Simulation summary

half-Heusler ZrIrSb; r2SCAN+rVV10; magnetic moment: 0.00 μB per formula unit
Cs2CrFeCl6 (No. 12); LDA+U (remark: other calculations of this phase find no net moment); total spin moment: 8.0 μB per formula unit
U4SbPN4 (No. 65); HSE06 (remark: another spin order may be lower); total spin moment: 6.0 μB per formula unit
PdMn (No. 123); PBEsol; magnetic moment per formula unit: 0.00 μB
Sr2BiH (No. 129); r2SCAN+rVV10; magnetic moment: 0.00 μB/formula unit
Pt2AlCrO8 (No. 71); r2SCAN+U (remark: the magnetic order is undecided); net magnetic moment per formula unit: 1.20 μB
Li2B (No. 63); rev-vdW-DF2; net magnetic moment per formula unit: 0.00 μB
MnSi2 (I4/mmm); LDA (remark: other calculations of this phase find no net moment); net moment: 0.84 μB per formula unit
TlCo3TeO8 (No. 166); r2SCAN+rVV10; total spin moment per formula unit: 0.00 μB
Zr2CoRh5 (No. 123); r²SCAN; magnetic moment per formula unit: 0.00 μB
Hg2GeBi4 (No. 11); r2SCAN+rVV10; total spin moment: 0.00 μB/formula unit
WMnO4 (Cmmm); AM05; magnetic moment: 0.00 μB/formula unit
La2Pb5Sn3 (No. 123); r²SCAN; total spin moment per formula unit: 0.00 μB
KFeTe2 (I-42d); r2SCAN+rVV10; magnetic moment: 0.00 μB per formula unit
Zr4CuSi (P4/mcc); r²SCAN (remark: the magnetic order is undecided); net magnetic moment per formula unit: 0.65 μB
HgMnSSe (No. 8); PBEsol; total spin moment: 0.00 μB per formula unit
Li2OsO5 (R32); r²SCAN; magnetic moment: 0.00 μB per formula unit
KAg2TaSe4 (Ama2); r2SCAN+rVV10; total magnetic moment: 0.00 μB/formula unit
LaAgNb4O12 (No. 3); r²SCAN; net magnetic moment per formula unit: 0.00 μB
BiNbS2 (P63/mmc); r²SCAN; net magnetic moment: 0.00 μB per formula unit
CaZnGe (No. 194); r²SCAN; total magnetic moment: 0.00 μB/formula unit
LaCd2ZnP3 (No. 63); r2SCAN+rVV10; magnetic moment: 0.00 μB per formula unit
Zr2Ta3Ga2Ge2 (P21/c); r²SCAN; magnetic moment: 0.00 μB per formula unit
CrV3AsSe3 (P3m1); r²SCAN; total magnetic moment per formula unit: 0.00 μB